When ScFe3Ge2 (space group P6/mmm, No. 191) is calculated with r²SCAN, the ΔEf is -0.3 eV atom⁻¹.
When C3H6N2O (space group I41/a) is calculated with r2SCAN+rVV10, the energy above hull (E_hull) is 110 meV/atom, the E_coh per atom is 4.48 eV atom⁻¹ and the crystal density is 1.55 g cm⁻³.
When interstitial O (O_i) in SrBi2O6 (space group P-31m, No. 162) (in equilibrium with the phases into which the crystal would decompose) is calculated with r2SCAN with HSE06 band edges, the formation energy for EF in the middle of the band gap is 0.97 eV.
We ran r2SCAN+rVV10 on C4H12O6P2 (space group P-1, No. 2) and found that its valence-band separation Ev1 − Ev2 is 0.08 eV.
We ran r2SCAN+U on Fe2VO5 (space group P4122, No. 91) and found that its magnetic moment per atom is 0.0 μB/atom.
We ran DD-RSH-CAM on a Li atom occupying a Ca lattice site (LiCa) in ekanite (Ca2ThSi8O20) (remark: further charges may be stable) and found that its trap level Et − Ev (0/−) is 3.19 eV and its trap depth Ec − Et (0/−) is 6.17 eV.
We ran PBEsol on CsVCl6 (space group C2/m) (remark: doubtful) and found that its electron band mass is 2.00 m_0.
We ran r²SCAN on Ca2Ru5Ga9 (space group I4/mmm, No. 139) and found that its bare Drude plasma energy is 2.13 eV, its minimum principal-axis bare plasma energy ħω_p,min is 1.95 eV, its lowest plasmon energy ħω_pl is 17.16 eV, its αs (opaque sample) is 50 %, its VLT (10 nm film) is 21 % and its spectral width of the indefinite-permittivity range is 0.00 eV.
When the La0.5Bi0.5Al0.5Sc0.5O3/SrZr0.5Ti0.5O3 interface, strained to SrZr0.5Ti0.5O3 (001) is calculated with a dielectric-dependent hybrid with spin–orbit coupling (remark: this method failed a lab check: barrier for electrons), the Ec(second layer) - Ec(first layer) is 0.004 eV.
When a ScTe(10-10) slab (space group P63/mmc, No. 194) is calculated with r²SCAN, the surface energy σ is 0.6 J/m^2.
We ran r²SCAN on RbKMg2Sb2 (space group P4mm, No. 99) and found that its volume per atom is 33 Å3/atom.
We ran r²SCAN on Zn2Sc2O5 (space group R3m) and found that its ΔEf is -2.8 eV atom⁻¹.
When Ti3V (space group Fm-3m) is calculated with r²SCAN, the magnetic moment per atom is 0.1 μB/atom.
We ran r2SCAN+rVV10 on La5Bi4Sb (space group I4/m) and found that its La-5d N(EF) per eV per La atom is 0.068, its La-4f N(EF) per eV per La atom is 0.018, its Bi-6s N(EF) per eV per Bi atom is 0.00, its Bi-6p N(EF) per eV per Bi atom is 0.060, its Sb-5s N(EF) per eV per Sb atom is 0.00 and its Sb-5p N(EF) per eV per Sb atom is 0.049.
When mobile holes (h⁺) in KBO2 (space group R-3c, No. 167) is calculated with HSE06 with spin–orbit coupling, the Seebeck coefficient S at T = 600 K and doping concentration 1e+18 cm⁻³ is 746 μV K⁻¹, the Seebeck coefficient S at T = 600 K and doping concentration 1e+19 cm⁻³ is 548 μV K⁻¹, the Seebeck coefficient S at T = 600 K and doping concentration 1e+20 cm⁻³ is 351 μV K⁻¹ and the Seebeck coefficient S at T = 600 K and doping concentration 1e+21 cm⁻³ is 160 μV K⁻¹.
We ran r²SCAN on Ce4AmO10 (space group I4/mmm, No. 139) and found that its computed Eg^SOC is 0.00 eV.